{"formula": "Sc2TiO5", "sg": "Cmc21", "xc": "r2SCAN meta-GGA", "cell volume V (Z = 4) [Å³]": 398.7}
{"formula": "AgAlI4", "sg": "I-4", "xc": "r2SCAN+rVV10", "unit cell volume (12 atoms) [Å³]": 460.9}
{"formula": "TaPd2", "sg": "Immm", "xc": "DFT-LDA", "cell volume V (6 atoms) [Å³]": 89.78}
{"formula": "SrCu2P", "sg": "I-4m2", "xc": "optB88-vdW", "volume of the unit cell (Z = 2) [Å³]": 163.0}
{"formula": "MgIn4Te4", "sg": "R-3m", "xc": "r2SCAN+rVV10", "volume of the unit cell (hexagonal axes) [Å³]": 2433, "number of atoms in the cell": 81}
{"formula": "HfZrO4", "sg": "P21", "xc": "SevenNet-l3i5+D3(BJ) (machine-learned potential)", "unit cell volume (12 atoms) [Å³]": 140.7}
{"formula": "Li3AgCl4", "sg": "Cm", "xc": "r2SCAN meta-GGA", "unit cell volume [Å³]": 395.5, "number of formula units Z": 2}
{"formula": "Ti4NbC4N", "sg": "C2/m", "xc": "r2SCAN meta-GGA", "unit cell volume [Å³]": 204.8, "number of formula units Z": 2}
{"formula": "WTe2", "sg": "Pmn21", "xc": "r2SCAN+rVV10", "unit-cell volume [Å³]": 316.0, "number of formula units Z": 4}
{"formula": "NaTlSnBr6", "sg": "P-31c", "xc": "r2SCAN+rVV10", "unit-cell volume (18 atoms) [Å³]": 613.3}
{"formula": "HgZn2Se2Te", "sg": "P3m1", "xc": "MACE-MPA-0 (machine-learned potential)", "unit-cell volume [Å³]": 168.1, "number of formula units Z": 1}
{"formula": "Cs2SnF6", "sg": "P-3m1", "xc": "DFT (PBEsol)", "cell volume V (9 atoms) [Å³]": 171.3}
{"formula": "AgV2S4", "sg": "C2/m", "xc": "r2SCAN meta-GGA", "unit cell volume [Å³]": 254.9, "number of formula units Z": 2}
{"formula": "YCuAl", "sg": "P-62m", "xc": "r2SCAN meta-GGA", "unit cell volume [Å³]": 171.2, "number of atoms in the cell": 9, "volume per atom [Å³]": 19.02}
{"formula": "CAl4I6O", "sg": "R3m", "xc": "SevenNet-0+D3(BJ) (machine-learned potential)", "volume of the conventional unit cell (hexagonal axes) [Å³]": 1243, "number of formula units Z": 3}
{"formula": "LuMo2Si2", "sg": "I4/mmm", "xc": "DFT (PBEsol)", "conventional cell volume [Å³]": 167.4, "number of atoms in the cell": 10}
{"formula": "ureyite (NaCrSi2O6)", "xc": "r2SCAN+rVV10", "unit cell volume [Å³]": 415.6, "number of atoms in the cell": 40}
{"formula": "Hg2SeTe", "sg": "P3m1", "xc": "DFT (PBE)", "remark": "doubtful", "unit cell volume [Å³]": 135.7, "number of formula units Z": 1, "volume per atom [Å³]": 33.92}
{"formula": "NdCrB4", "sg": "Pbam", "xc": "r2SCAN+rVV10", "unit-cell volume (24 atoms) [Å³]": 251.5}
{"formula": "Nb3Mo2WC2N4", "sg": "Cm", "xc": "MACE-MPA-0 (machine-learned potential)", "cell volume V [Å³]": 256.7, "number of atoms in the cell": 24}
{"formula": "rhombohedral KIO3", "xc": "PBE+D3", "volume of the unit cell (hexagonal axes) [Å³]": 265.8, "number of atoms in the cell": 15}
{"formula": "SrCu4Si", "sg": "P-6m2", "xc": "r2SCAN meta-GGA", "unit cell volume [Å³]": 95.40, "number of formula units Z": 1}
{"formula": "W2Ti3C5", "sg": "R-3m", "xc": "r2SCAN meta-GGA", "cell volume (hexagonal axes, Z = 3) [Å³]": 307.7, "volume per atom [Å³]": 10.26}
{"formula": "TiHf2CN2", "sg": "I4mm", "xc": "DFT (PBEsol)", "volume of the conventional unit cell [Å³]": 132.9, "number of formula units Z": 2, "volume per atom [Å³]": 11.08}
{"formula": "Al2SbAs", "sg": "P-4m2", "xc": "DFT-LDA", "unit-cell volume [Å³]": 101.0, "number of atoms in the cell": 4}
{"formula": "Mn3Ge", "sg": "Pm-3n", "xc": "rev-vdW-DF2", "unit-cell volume (Z = 2) [Å³]": 91.42}
{"formula": "Sc4Ag4AlGa3", "sg": "Imm2", "xc": "MACE-MPA-0 (machine-learned potential)", "unit cell volume (24 atoms) [Å³]": 453.8}
{"formula": "CeRuAsO", "sg": "P4/nmm", "xc": "MACE-MPA-0 (machine-learned potential)", "cell volume V (Z = 2) [Å³]": 134.5}
{"formula": "AuVTe4", "sg": "P21/c", "xc": "r2SCAN+rVV10", "unit-cell volume (Z = 2) [Å³]": 312.2}
{"formula": "rock salt CaSe", "sg": "Fm-3m", "xc": "DFT-LDA", "cell volume (Z = 4) [Å³]": 195.3, "volume per atom [Å³]": 24.42}
{"formula": "Sr4CaAl9", "sg": "R-3m", "xc": "r2SCAN meta-GGA", "volume of the conventional unit cell (hexagonal axes) [Å³]": 1043, "number of atoms in the cell": 42}
{"formula": "MgCuZn4O6", "sg": "P3", "xc": "SevenNet-l3i5 (machine-learned potential)", "unit-cell volume (12 atoms) [Å³]": 147.9}